When a (10-11)-oriented film of Fe-Ga compound Fe3Ga2 (about 8 Å thick, with Mo for the outermost Fe) is calculated with PBEsol+DMFT, the electronic specific-heat coefficient γ is 47.150 mJ/(mol K²). We ran PBEsol+DMFT on a (001)-oriented film of DyTiGe (dysprosium titanium germanide) (about 8 Å thick, with Sc for the outermost Dy) and found that its electronic specific-heat coefficient γ is 10.884 mJ/(mol K²).